AgYP (space group P-6m2) | PBEsol | lowest optical phonon at the zone centre (negative if imaginary): 82.22 cm⁻¹
YVN2 (space group P63/mmc) | r2SCAN | lowest optical phonon at the zone centre (negative if imaginary): 102.1 cm⁻¹
Hf3Te2 (space group I4/mmm), +1.5% biaxial strain in the (001) plane | vdW-DF-C09 | lowest optical phonon at the zone centre (negative if imaginary): 65.60 cm⁻¹
D019 SnFe3, +2.4% biaxial strain in the (0001) plane, other dimensions held | r2SCAN | lowest optical phonon at the zone centre (negative if imaginary): 91.29 cm⁻¹
Cd4Hg2SeTe5 (space group P3m1) | PBEsol | lowest optical phonon at the zone centre (negative if imaginary): 15.80 cm⁻¹
Br3F (space group Cmc21), at 4 GPa | LDA | lowest optical phonon at the zone centre (negative if imaginary): 25.40 cm⁻¹
Ag3TaTi4 (space group P4/mmm) | PBEsol | lowest optical phonon at the zone centre (negative if imaginary): 51.35 cm⁻¹
MnAlPb (space group I4mm) | PBEsol | lowest optical phonon at the zone centre (negative if imaginary): 74.01 cm⁻¹
MgRh3B (space group Pm-3m) | vdW-DF3-opt1 | lowest optical phonon at the zone centre (negative if imaginary): 106.3 cm⁻¹
VAl2 (space group Cmmm) | HSE06 | lowest optical phonon at the zone centre (negative if imaginary): 219.4 cm⁻¹
Al2GaScN4 (space group P4mm), at 4 GPa | PBEsol | lowest optical phonon at the zone centre (negative if imaginary): 154.9 cm⁻¹ | mean lattice thermal conductivity at 300 K: 10.30 W/(m K) | lattice thermal conductivity across the c axis at 300 K: 11.50 W/(m K) | lattice thermal conductivity along the c axis at 300 K: 7.908 W/(m K) | mean lattice thermal conductivity at 300 K with a single isotope of each element: 10.32 W/(m K)
SnZr3 (space group P63/mmc) | SevenNet-l3i5 (machine-learned potential) | lowest optical phonon at the zone centre (negative if imaginary): 54.91 cm⁻¹
LaIn (space group Cmcm) | SG4 | lowest optical phonon at the zone centre (negative if imaginary): 54.44 cm⁻¹
CrB-type yttrium monosilicide (space group Cmcm), -1.5% uniaxial strain along [010] | r2SCAN | lowest optical phonon at the zone centre (negative if imaginary): 155.3 cm⁻¹
In2Ga2S3Se (space group R3m) | HSE06+D3(BJ) | lowest optical phonon at the zone centre (negative if imaginary): 24.18 cm⁻¹
SiC (silicon carbide) (space group P3m1), +3% uniaxial strain along [11-20] | HSE06 | lowest optical phonon at the zone centre (negative if imaginary): 168.6 cm⁻¹
RuP4 (space group C2221) | SevenNet-0 (machine-learned potential) | lowest optical phonon at the zone centre (negative if imaginary): 85.51 cm⁻¹
Zr3TaAu8 (space group Immm) | SevenNet-0 (machine-learned potential) | lowest optical phonon at the zone centre (negative if imaginary): 22.20 cm⁻¹
LiPd5 (space group Cmmm) | PBEsol | lowest optical phonon at the zone centre (negative if imaginary): 122.5 cm⁻¹
LiCu3 (space group Pm-3m), +1.2% shear strain between [110] and [001] | SevenNet-0 (machine-learned potential) | lowest optical phonon at the zone centre (negative if imaginary): 168.6 cm⁻¹
PbAlRe (space group I4mm) | LDA | lowest optical phonon at the zone centre (negative if imaginary): 104.5 cm⁻¹
Cu2LiSbS4 (space group I-42m), on the lattice of LiCu2BiS4 | PBEsol | lowest optical phonon at the zone centre (negative if imaginary): 76.09 cm⁻¹
Be2Sn2PAs3 (space group C2), +1.5% biaxial strain in the (001) plane | PET-OMAD-S (machine-learned potential) | lowest optical phonon at the zone centre (negative if imaginary): 81.98 cm⁻¹
Ga5NP3As (space group Imm2) | GFN1-xTB (tight binding) | lowest optical phonon at the zone centre (negative if imaginary): 57.86 cm⁻¹